Calculated properties

CsYIn2Cl6 in R3; r2SCAN+rVV10; ΔE_hull: 73 meV per atom; crystal binding energy relative to isolated atoms: 3.76 eV/atom; density: 3.35 g/cm^3
KLiRuBr6 in P312; r2SCAN+rVV10; ΔE_hull: 51 meV per atom; crystal binding energy relative to isolated atoms: 3.01 eV/atom; density: 3.81 g/cm^3
CaMnTeO6 in P-31c, No. 163; r2SCAN+U; ΔE_hull: 0.0 meV per atom; density: 4.74 g/cm^3; SOC-corrected formation energy: -2.046 eV/atom
MgBeH4 in I4_1/amd, No. 141; r2SCAN; ΔE_hull: 7 meV per atom; crystal binding energy relative to isolated atoms: 2.65 eV/atom; density: 1.26 g/cm^3
SrZnCmRuO6 in Pc, No. 7; r2SCAN; ΔE_hull: 8 meV per atom; crystal binding energy relative to isolated atoms: 5.36 eV/atom; density: 8.14 g/cm^3; net magnetic moment: 0.00 μB per formula unit; SOC-corrected formation energy: -2.312 eV/atom
LiIn5I6 in C2/m, No. 12; r2SCAN+rVV10; ΔE_hull: 56 meV per atom; crystal binding energy relative to isolated atoms: 2.57 eV/atom; density: 5.13 g/cm^3; SOC-corrected formation energy: -0.591 eV/atom
TiOS in P21/m; r2SCAN+rVV10; ΔE_hull: 101 meV per atom; crystal binding energy relative to isolated atoms: 5.96 eV/atom; density: 3.23 g/cm^3
TlSrCeCl6 in P-31c, No. 163; r2SCAN+U; ΔE_hull: 60 meV per atom; density: 3.38 g/cm^3